Calculated properties

r2SCAN+rVV10 predicts that SrSb$_{2}$S$_{4}$ (P2$_{1}$/c, No. 14) has a calculated SOC-corrected minimum direct gap of 1.72 eV.